DFT results

When In<sub>3</sub>GaS<sub>2</sub>Se<sub>4</sub> [Cm] is calculated with r2SCAN, the mean distance from In to its 4 nearest neighbours is 2.585 Å and the mean distance from Ga to its 4 nearest neighbours is 2.399 Å.